ordered SbSe1.5S0.5 (Cm); SevenNet-0+D3(BJ) (machine-learned potential); cell volume V (24 atoms): 586.4 Å³
Mn4NBr5 (P31m); r2SCAN+U+rVV10; cell volume V: 254.0 Å³; number of formula units Z: 1
CaIrO3 (R-3); r²SCAN; cell volume V (hexagonal axes, 30 atoms): 378.9 Å³
VZrCN (R3m); HSE; cell volume V (hexagonal axes): 124.9 Å³; number of formula units Z: 3
MgCu2SiSSe3 (Cm); r²SCAN; cell volume V (Z = 2): 336.5 Å³
Li3CuF6 (Pna21); r²SCAN; cell volume V: 388.8 Å³; number of atoms in the cell: 40
Mg2InO(OH)3 (P21/m); HSEsol; cell volume V (20 atoms): 195.0 Å³
Li4BeF6 (Cc); r²SCAN; cell volume V: 437.4 Å³; number of formula units Z: 4; volume per atom: 9.940 Å³
C15 ZrMo2; r2SCAN, at 300 K with vibrations; cell volume V: 440.9 Å³; number of atoms in the cell: 24
BaYAlTiO6 (Pc); r²SCAN; cell volume V (Z = 2): 229.4 Å³
Mg3ZnS2SeTe (Pm); PET-OMat-S (machine-learned potential); cell volume V: 205.4 Å³; number of formula units Z: 1
AgAl3 (Cmmm); DFT-LDA; cell volume V (8 atoms): 126.6 Å³